K3NaNp2Se6 [No. 12], 237Np Mössbauer resonance | r²SCAN+rVV10 | Np isomer shift relative to NpAl2 1 mm/s
SrSc(PO4)2 [No. 12] | DFT-HSE06 | theoretical bandgap E_g for a single spin orientation 6.72 eV
SbS2 [C2/m], holes | r²SCAN + SOC (remark: The undoped crystal's own electrons and holes change the coefficient by 10 μV/K or more up to 10¹⁹ per cm³ at 900 K, and the second set's often at heavier doping and lower temperature too. Those values hang on the gap, and on giving electrons and holes the same relaxation time. r2SCAN usually makes a gap too narrow. HSE06 gives these bands a gap of 1.34 eV) | S (600 K, doping 1e+18 cm⁻³) 722 μV/K | S (600 K, doping 1e+19 cm⁻³) 525 μV/K | S (600 K, doping 1e+20 cm⁻³) 332 μV/K | S (600 K, doping 1e+21 cm⁻³) 154 μV/K
nickel trichloride [No. 149] | r²SCAN+U+rVV10 | effective density of states for holes at room temperature 5.3e+20 cm^-3 | energy separation to the next valence band of the same spin 0.00 eV | splitting between the highest spin-up and highest spin-down valence states 0.06 eV
Mg5CdPt4Au2 [No. 139] | PET-OMat-S (machine-learned potential) | volume per atom 17 Å^3/atom
In5P4As [No. 119] | GFN1-xTB (tight binding) | lowest optical-branch frequency at the BZ center (negative for an imaginary mode) 32.66 cm^-1
thulium nitrate [No. 14] | r²SCAN+rVV10 | elastic constant C11 53.6 GPa | elastic constant C12 21.2 GPa | elastic constant C13 14.5 GPa | elastic constant C22 105 GPa | elastic constant C23 5.8 GPa | elastic constant C33 48.2 GPa
Ni10GeB3 [No. 225] | DFT-r2SCAN | V_zz(Ge) 0.00 ×10²¹ V/m² | V_zz(B) 0.06 ×10²¹ V/m² | asymmetry parameter of the electric field gradient at B 0.00 | modulus of the boron nuclear quadrupole coupling e²Qq/h 0.062 MHz | highest nuclear quadrupole resonance frequency of boron 0.031 MHz